Calculated properties

| Crystal | Symmetry | Method | Result |
|---|---|---|---|
| Sc2HfNbGe2 | P-4m2 | MACE-MPA-0 (machine-learned potential) | unit cell volume (Z = 1) 118.5 Å³ |
| delta-WN | P-6m2 | GGA-PBEsol | unit cell volume 20.20 Å³; number of atoms in the cell 2 |